Calculations on GaO<sub>6</sub>SnTa (P-1, triclinic) with r2SCAN+rVV10 yield a unit cell volume of 394.2 Å³ and a number of atoms in the cell of 36. With WC, we obtain for Ag<sub>2</sub>In<sub>2</sub>MgSr (P-3m1, trigonal) a unit cell volume (6 atoms) of 144.4 Å³. With DFT (PBE), we obtain for Ni<sub>3</sub>Sn<sub>4</sub> (C2/m, monoclinic) a unit cell volume of 255.4 Å³ and a number of formula units Z of 2. With BEEF-vdW, we obtain for NaAgCdPbO4 (I-4) a unit cell volume of 286.7 Å³ and a number of atoms in the cell of 16. With DFT (PBE), we obtain for CLaRe<sub>2</sub>Si (Cmcm, orthorhombic) a unit cell volume (20 atoms) of 331.6 Å³. With MACE-MPA-0 (machine-learned potential), we obtain for CInNi<sub>2</sub>Ru (P4/mmm, tetragonal) a unit cell volume (5 atoms) of 61.99 Å³ and a volume per atom of 12.40 Å³. Calculations on MnNiO<sub>2</sub> (P2/m, monoclinic) with DFT (PBE) yield a unit cell volume of 40.14 Å³ and a number of formula units Z of 1. Calculations on Al<sub>3</sub>InN<sub>5</sub>Sc (R3m, rhombohedral) with r2SCAN+D3(BJ)+SOC yield a unit cell volume (hexagonal axes) of 362.5 Å³ and a number of formula units Z of 3. With r2SCAN+D4, we obtain for MoOCl4 (P-1) a unit cell volume of 289.4 Å³ and a number of atoms in the cell of 12. Calculations on KAu2PSe4 (I222) with SevenNet-l3i5 (machine-learned potential) yield a unit cell volume (16 atoms) of 474.1 Å³. With MACE-MPA-0 (machine-learned potential), we obtain for AlBa<sub>6</sub>In<sub>3</sub>O<sub>12</sub> (Amm2, orthorhombic) a unit cell volume of 764.4 Å³, a number of atoms in the cell of 44 and a volume per atom of 17.37 Å³. With r2SCAN+rVV10, we obtain for B<sub>10</sub>Mg<sub>3</sub>Na<sub>2</sub>Sc<sub>3</sub> (P3m1, trigonal) a unit cell volume (Z = 1) of 225.0 Å³ and a volume per atom of 12.50 Å³.